First-principles data

Al$_4$In$_3$P$_7$ (R3m), uniaxial strain ∥ [1$\bar{1}$00]: +3.6%, transverse dimensions constant by DFT-PBEsol (remark: without LO-TO splitting) => highest zone-center phonon frequency 447 cm-1
Sr2Pd3CuSn4 (P-4m2) by DFT-r2SCAN => plasma frequency 4.84 eV, rms Fermi velocity 6.79 ×10⁵ m/s, resistivity times mean free path 14.8 ×10⁻¹⁶ Ω m², lowest plasma frequency 3.40 eV, highest plasma frequency 5.42 eV, resistivity times mean free path along best axis 11.6 ×10⁻¹⁶ Ω m²
CeTe4Br6 (C2/m) by r2SCAN+rVV10 => electron mass (at 3° from c) 6.6 m_e, electron mass (at 3° from the normal to the bc plane) 49 m_e
amorphous Se$_{62}$Sb$_{20}$Ge$_{18}$ by r2SCAN+rVV10 (remark: a learned potential made the glass) => harmonic heat capacity (100 K) 0.207 J/(g K), harmonic heat capacity (150 K) 0.243 J/(g K), harmonic heat capacity (200 K) 0.261 J/(g K), harmonic heat capacity (250 K) 0.270 J/(g K), harmonic heat capacity (300 K) 0.275 J/(g K), harmonic heat capacity (400 K) 0.281 J/(g K)